We ran HSE06 on a phosphorus dopant on an aluminum site in La20Al20O60 glass (remark: this method missed its lab check; a learned potential made the glass) and found that its trap level σ over sites (vertical transition 0 → +1, energies from Ev) is 0.15 eV and its trap level σ over sites (vertical transition -1 → 0, energies from Ev) is 1.25 eV.
We ran HSE06 on Rh on Zr's site in amorphous ZrO2 (remark: this method missed its lab check; a learned potential made the glass) and found that its trap level σ over sites (vertical transition -3 → -2, energies from Ev) is 0.38 eV.